Crystal, Space group, Theory, Result
Sc₄Rh₂Zn, R-3m, r2SCAN, Sc 3d projected DOS at the Fermi level (states/eV per Sc atom) 0.77; Rh 4d projected DOS at the Fermi level (states/eV per Rh atom) 0.18; Zn 3d projected DOS at the Fermi level (states/eV per Zn atom) 0.019
Ba4Au3S, Pm, r2SCAN, Ba 5d projected DOS at the Fermi level (states/eV per Ba atom) 0.42; Au 5d projected DOS at the Fermi level (states/eV per Au atom) 0.018; S 3p projected DOS at the Fermi level (states/eV per S atom) 0.061